[DFT (r2SCAN)] Li3PrP2 (P-3m1): mean electron effective mass = 0.31 electron masses
[r2SCAN+U+rVV10] Fe(N2H5)2(SO4)2 (P-1): rms displacement at 298 K (H, a) = 0.189 Å, rms displacement at 298 K (H, b) = 0.188 Å, rms displacement at 298 K (H, c) = 0.195 Å, rms displacement at 298 K (S, a) = 0.093 Å, rms displacement at 298 K (S, b) = 0.103 Å
[vdW-DF-C09] CdSnSeTe (R3m), 2D sheet, 1 monolayer (remark: doubtful): surface electron affinity = 4.6 eV
[r2SCAN+rVV10 with HSE06 band edges] Ca3AsCl3 (Pm-3m), Ca-site vacancy, under the most favorable growth conditions for the defect (remark: further charges may be stable): formation energy with Fermi level in mid gap = 1.67 eV
[mBEEF] In2Al3As3Bi2 (Imm2): density of states within about 0.2 eV of the Fermi level = 0.065 states/eV per atom
[hybrid DFT (HSE06)] AgHgPS2O2 (C2): theoretical smallest direct gap = 3.255 eV, hole mass (harmonic mean over directions) = 0.883 m_e
[HSE06 with r2SCAN's spin-orbit shift] GaSe on MoSeS: theoretical lower sheet's gap = 1.938 eV, theoretical upper sheet's gap = 2.983 eV
[r2SCAN+rVV10] C12H22CdCl2N4S2 (P-1): elastic constant (C24) = 7.7 GPa, elastic constant (C25) = -2.0 GPa, elastic constant (C26) = -2.1 GPa, elastic constant (C34) = 5.0 GPa, elastic constant (C35) = -3.5 GPa, elastic constant (C36) = -1.2 GPa
[DFT (r2SCAN)] Y2ScInS6 (R3): electron mass (in the ab plane) = 0.93 m_e, electron mass (along c) = 1.1 m_e
[DFT (r2SCAN)] TaNbCr4 (F-43m): formation energy = 0.1 eV per atom
[HSE06+SOC] ZnNi(CN)4 (P42/mcm), electrons: Seebeck coefficient at 300 K (doping 1e+18 per cm³) = -683 μV/K, Seebeck coefficient at 300 K (doping 1e+19 per cm³) = -485 μV/K, Seebeck coefficient at 300 K (doping 1e+20 per cm³) = -288 μV/K, Seebeck coefficient at 300 K (doping 1e+21 per cm³) = -101 μV/K
[r2SCAN+SOC] Al2BiAs (I-42d), free holes (remark: The undoped crystal's own electrons and holes change the coefficient by 10 μV/K or more up to 10¹⁸ per cm³ at 900 K, and the second set's often at heavier doping and lower temperature too. Those values hang on the gap, and on giving electrons and holes the same relaxation time. r2SCAN usually makes a gap too narrow. HSE06 gives these bands a gap of 1.08 eV): Seebeck coefficient at 600 K (doping 1e+18 per cm³) = 543 μV/K, Seebeck coefficient at 600 K (doping 1e+19 per cm³) = 350 μV/K, Seebeck coefficient at 600 K (doping 1e+20 per cm³) = 178 μV/K, Seebeck coefficient at 600 K (doping 1e+21 per cm³) = 65 μV/K
[hybrid DFT (HSE06)] Ca2PdO4 (Pbam), Pd on the Ca site (remark: further charges may be stable): transition level above valence band (+1/0) = 1.31 eV, transition level below conduction band (+1/0) = 1.13 eV
[DFT (r2SCAN)] antifluorite K2O (Fm-3m): mean on site force constant (K) = 47 N/m, mean on site force constant (O) = 53 N/m
[hybrid DFT (HSE06)] hcp Mn, calculated at 10 GPa from an initial hcp cell (remark: doubtful): mean Fermi velocity = 4.973 10⁵ m/s
[r2SCAN+rVV10 with HSE06 band edges] ZrSnS3 (Pnma), Sn-site vacancy (remark: further charges may be stable): zero phonon line (hole capture at charge -1) = 0.87 eV, classical barrier to nonradiative capture (hole capture at charge -1) = 0.02 eV
[MACE-MPA-0 (machine-learned potential)] BaBi2Al2O7 (R32), -0.75% biaxial strain in the (0001) plane (remark: without LO-TO splitting): highest zone-center phonon frequency = 865 cm⁻¹
[DFT-PBEsol] beta-PdCu: bulk modulus = 186 GPa
[DFT-PBEsol] HfTaCd (P4/nmm): lowest optical phonon at the zone centre (negative if imaginary) = 67.78 cm⁻¹, resistivity from phonons at 300 K (in the basal plane) = 29.79 μΩ cm, resistivity from phonons at 300 K (along c) = 67.59 μΩ cm, electron-phonon coupling constant λ = 0.589, electrons' mean free path at 300 K = 5.205 nm
[r2SCAN with HSE06 band edges] Ba2ZnSi2O7 (C2/c), H interstitial: transition level above valence band (+1/-1) = 3.95 eV, transition level below conduction band (+1/-1) = 1.96 eV
[DFT (r2SCAN)] Ta3Mo2CN4 (P3m1): bulk modulus = 357 GPa
[DFT (r2SCAN)] TmNi10Si2 (P4/nmm): plasma frequency = 2.99 eV, rms Fermi velocity = 2.27 ×10⁵ m/s, resistivity times mean free path = 14.4 ×10⁻¹⁶ Ω m², lowest plasma frequency = 2.74 eV, highest plasma frequency = 3.10 eV, resistivity times mean free path along best axis = 13.6 ×10⁻¹⁶ Ω m²
[PET-MAD-S 1.6+D3(BJ) (machine-learned potential)] KInF3 (R3): lowest optical phonon at the zone centre (negative if imaginary) = 64.93 cm⁻¹
[DFT (r2SCAN)] Tl2Mo2O7 (P-1): energy above hull = 0.0 meV/atom, cohesive energy = 5.05 eV/atom, density = 6.33 g/cm³, formation energy with spin-orbit coupling = -1.809 eV/atom
[r2SCAN+rVV10] C3H8N4O2 (P2_1/c): nearest neighbours (H–N) = 1.01 Å, nearest neighbours (C–H) = 1.09 Å, nearest neighbours (O–N) = 1.24 Å, nearest neighbours (C–N) = 1.32 Å, nearest neighbours (N–N) = 1.32 Å
[r2SCAN+SOC] C12H9Cl2N5OZn2 (C2/c): valence spin splitting = 0.00 meV, valence spin splitting coefficient α = 0.00 eV Å, conduction spin splitting = 0.00 meV, conduction spin splitting coefficient α = 0.00 eV Å
[DFT (r2SCAN)] Mg2ZnTe3 (Cmc21): net magnetic moment = 0.0 μB per atom
[DFT (r2SCAN)] Ti2RuIn (P4/mmm): electrons per atom (filled shells, Ti 3d) = 2.8, band centre from the Fermi level (filled shells, Ti 3d) = -2.13 eV, electrons per atom (filled shells, Ru 4d) = 7.4, band centre from the Fermi level (filled shells, Ru 4d) = -3.18 eV, electrons per atom (filled shells, In 5s) = 1.1, band centre from the Fermi level (filled shells, In 5s) = -6.41 eV
[optB88-vdW] B2 IrAl (Pm-3m): density of states within about 0.4 eV of the Fermi level = 0.366 states/eV per atom
[DFT (r2SCAN)] LiZr2N3 (001) (Cmcm): surface ionization energy = 4.6 eV
[DFT (r2SCAN)] Sn4Si (P-1): formation energy = 0.1 eV per atom
[DFT (r2SCAN)] hexagonal NiTe: unscreened plasma energy of free electrons = 4.81 eV, least unscreened plasma energy over polarisations = 4.72 eV, lowest plasmon = 19.42 eV, plasmonic quality −ε1/ε2 at 633 nm = 0.78, sunlight absorbed by an opaque piece = 35 %, daylight through a 10 nm film = 38 %